Calculated properties

CaIn$_{4}$Pd$_{2}$ (Pnma, no. 62)
functional: DFT (r2SCAN)
Ca 3d contribution to N(E$_{F}$) in states per eV per Ca atom: 0.38
Pd 4d contribution to N(E$_{F}$) in states per eV per Pd atom: 0.18
In 5s contribution to N(E$_{F}$) in states per eV per In atom: 0.081
In 5p contribution to N(E$_{F}$) in states per eV per In atom: 0.40

glassy B–N–H (39 at.% B, 26 at.% N and 35 at.% H, ρ = 1.960 g/cm³)
functional: r2SCAN+rVV10
remark: a learned potential made the glass
pressure (p): 6.2 GPa

Pt7InSn2Bi2 (I4/mmm)
functional: DFT (r2SCAN)
Bi 6p contribution to N(E$_{F}$) in states per eV per Bi atom: 0.50

Ac$_{2}$FeO$_{6}$Zn (C2/m, no. 12)
functional: hybrid DFT (HSE06)
calculated spin-resolved band gap (one channel): 3.60 eV

Br$_{2}$ITl$_{3}$ (Immm, no. 71)
functional: BEEF-vdW
remark: doubtful
direction-averaged hole mass m$_{h}$ (harmonic mean): 0.521 mₑ

orthorhombic LiCeGe2 (Pnma, No. 62)
functional: DFT (r2SCAN)
second-order elastic constant C$_{44}$: 56.2 GPa
second-order elastic constant C$_{55}$: 40.7 GPa
second-order elastic constant C$_{66}$: 61.6 GPa

trigonal tin disulfide (0001)/zircon-type hafnium silicate (101) heterointerface
functional: r2SCAN+rVV10 with HSE06 band edges
valence band offset ΔE$_{v}$ (positive if lower in HfSiO$_{4}$): -0.500 eV
conduction band offset ΔE$_{c}$ (positive if lower in HfSiO$_{4}$): -5.51 eV

CaLaFeVO6 (Pc)
functional: r2SCAN+U
ΔE to next VB (same spin): 1.06 eV

hexagonal Nb$_{3}$S$_{4}$(11$\bar{2}$0)/α-GaGeTe(0001)
functional: r2SCAN+rVV10
shortest interfacial contact distance: 3.10 angstrom
interfacial dipole energy: 0.65 eV

BiCoTe (Pmn2$_{1}$, no. 31)
functional: PET-OMat-S (machine-learned potential)
remark: without LO-TO splitting
top zone-centre optical mode: 223 cm⁻¹

NaNpSe$_{2}$ (R$\bar{3}$m, no. 166)
functional: r2SCAN+rVV10
volume magnetization μ$_{0M}$: 0.44 T

WPt4 (I4/m), (110) surface, 4.4 Å film
functional: MGGAC
work function: 5.3 eV

Ba$_{3}$MgO$_{9}$Sb$_{2}$ (P6$_{3}$/mmc, no. 194), p-type conduction
functional: HSE06 + spin-orbit coupling
Seebeck coefficient S at T = 900 K and doping concentration 1e+18 cm⁻³: 836 uV/K
Seebeck coefficient S at T = 900 K and doping concentration 1e+19 cm⁻³: 638 uV/K
Seebeck coefficient S at T = 900 K and doping concentration 1e+20 cm⁻³: 441 uV/K
Seebeck coefficient S at T = 900 K and doping concentration 1e+21 cm⁻³: 250 uV/K

Hf3V4Fe2 (P-1)
functional: DFT (r2SCAN)
volume magnetization μ$_{0M}$: 0.013 T
spin polarization at the Fermi level: 28 %

Bi$_{2}$CaLa$_{2}$ (P4/mbm, no. 127)
functional: r2SCAN+rVV10
dip position in the reflection spectrum: 700 nm
dip reflectivity R$_{dip}$: 38 %

beta-zirconium diiodide, p-type conduction
functional: HSE06 + spin-orbit coupling
maximum PF/τ at 300 K: 8.8 ×10¹⁰ W/(m K² s)
maximum PF/τ at 600 K: 25 ×10¹⁰ W/(m K² s)
maximum PF/τ at 900 K: 39 ×10¹⁰ W/(m K² s)

BPt$_{4}$ (Ccce, no. 68)
functional: DFT (r2SCAN)
Pt 5d contribution to N(E$_{F}$) in states per eV per Pt atom: 0.41
B 2p contribution to N(E$_{F}$) in states per eV per B atom: 0.080

Sn$_{3}$Ti$_{5}$ (P6$_{3}$/mcm, no. 193)
functional: DFT (r2SCAN)
calculated electronic band gap E$_{g}$ with SOC included: 0.00 eV

Ag$_{5}$BiSe$_{4}$ (C2/m, no. 12)
functional: DFT (r2SCAN)
incompressibility K: 38.3 GPa

AgCsF$_{6}$Ge (P312, no. 149)
functional: PET-MAD-S 1.6 (machine-learned potential)
softest optical mode frequency at q = 0 (negative if unstable): 12.48 cm⁻¹

trigonal ZnTiTeO6 (P-31c, No. 163), valence-band holes
functional: r2SCAN + spin-orbit coupling
remark: The holes are so heavy that they may hop rather than move in bands, which the calculation assumes
Seebeck coefficient S at T = 600 K and doping concentration 1e+18 cm⁻³: 864 uV/K
Seebeck coefficient S at T = 600 K and doping concentration 1e+19 cm⁻³: 666 uV/K
Seebeck coefficient S at T = 600 K and doping concentration 1e+20 cm⁻³: 467 uV/K
Seebeck coefficient S at T = 600 K and doping concentration 1e+21 cm⁻³: 268 uV/K

LaTaNbIr2 (I-4m2)
functional: DFT (r2SCAN)
C$_{abs}$/V of a small sphere in water (400–700 nm): 14 μm²/μm³
C$_{abs}$/V of a small sphere in water (700–1350 nm): 5.9 μm²/μm³

Br$_{4}$Cs$_{2}$I$_{2}$Pd (I4/mmm, no. 139)
functional: HSE06 + spin-orbit coupling
600 K conductivity-to-relaxation-time ratio (undoped): 0.00050 ×10¹⁸ per Ω m s
900 K conductivity-to-relaxation-time ratio (undoped): 0.028 ×10¹⁸ per Ω m s

CsRbSe (F$\bar{4}$3m, no. 216)
functional: DFT (LDA)
G$_{VRH}$: 5.98 GPa
Hill-averaged Young's modulus: 16.32 GPa
elastic constant C$_{11}$: 31.57 GPa
elastic constant C$_{12}$: 14.28 GPa
elastic constant C$_{44}$: 4.66 GPa